| crystal | space group | case | method | remark | static dielectric constant κ |
|---|---|---|---|---|---|
| Na2O7Sb4 | No. 15 | - | DFT-r2SCAN | - | 14.8 |
| As2Ba3Br3PSr3 | No. 8 | - | DFT-PBEsol | doubtful | 14.0 |
| Ga3Hf2Ir3Mg3Ti | No. 44 | +3.6% equibiaxial strain in (001) | DFT-r2SCAN | - | 36.8 |
| BaAl(BO3)F2 | P63/m | - | DFT-r2SCAN | - | 9.0 |